With DFT-r2SCAN, we obtain for HfCuZn (space group Immm) a Cu quadrupolar coupling constant C<sub>Q</sub> (absolute value) of 30.2 MHz, a highest pure quadrupole resonance frequency of copper of 15.1 MHz, a V<sub>zz</sub>(Zn) of 7.74 ×10²¹ V/m², a (V<sub>xx</sub> − V<sub>yy</sub>)/V<sub>zz</sub> at the Zn site of 0.10, a Zn quadrupolar coupling constant C<sub>Q</sub> (absolute value) of 22.8 MHz and a highest pure quadrupole resonance frequency of zinc of 6.84 MHz.